Task: estimate the r2SCAN meta-GGA result for Cs2AgAs (Cmcm).
Answer: volume of the conventional unit cell 591.7 Å³ and number of atoms in the cell 16

Q: What does revTPSS give for goslarite (ZnSO4·7H2O)?
A: The cell volume V is 999.0 Å³ and the number of atoms in the cell is 108.

Task: estimate the r2SCAN+U result for BaMn2O8 (Fddd).
Answer: conventional cell volume (88 atoms) 1296 Å³

Task: estimate the HSE06 hybrid DFT result for AgBi2PO6 (P2/m).
Answer: volume of the conventional unit cell (Z = 1) 140.3 Å³

Task: estimate the r2SCAN meta-GGA result for LaPd2Al3 (P6/mmm).
Answer: cell volume 112.0 Å³, number of atoms in the cell 6 and volume per atom 18.67 Å³

Task: estimate the r2SCAN meta-GGA result for Cs5AgBr4 (I4/mmm).
Answer: cell volume (Z = 2) 997.5 Å³

Task: estimate the r2SCANh result for LaCoH6 (R-3m).
Answer: unit cell volume (hexagonal axes) 202.0 Å³ and number of formula units Z 3

Task: estimate the r2SCAN+rVV10 result for Rb3As2Cl9 (P-3m1).
Answer: unit cell volume (14 atoms) 386.5 Å³ and volume per atom 27.61 Å³

Q: What does r2SCAN meta-GGA give for CrMoSb2O6 (R3)?
A: The cell volume V (hexagonal axes, Z = 3) is 476.4 Å³.

Task: estimate the r2SCAN meta-GGA result for Ag12RuO4(PO4)3 (F222).
Answer: conventional cell volume 1777 Å³ and number of atoms in the cell 128

Q: What does DFT (PBEsol) give for cubic perovskite SrNbO3 (Pm-3m)?
A: The unit cell volume (5 atoms) is 64.92 Å³ and the volume per atom is 12.98 Å³.

Task: estimate the r2SCAN meta-GGA result for Ru4AlSi3 (P4/mmm).
Answer: unit cell volume (8 atoms) 99.68 Å³

Q: What does r2SCAN+rVV10 give for SrPbAlGeO6 (F-43m)?
A: The unit-cell volume is 433.6 Å³ and the number of atoms in the cell is 40.

Q: What does r2SCAN meta-GGA give for La4Ti3O12 (R-3)?
A: The unit cell volume (hexagonal axes) is 702.2 Å³ and the number of formula units Z is 3.

Task: estimate the r2SCAN+rVV10 result for BaZn3Sb3 (R-3).
Answer: unit cell volume (hexagonal axes, Z = 6) 1225 Å³

Task: estimate the DFT-LDA result for InAl2P3 (I-4m2).
Answer: unit cell volume (Z = 2) 257.6 Å³ and volume per atom 21.46 Å³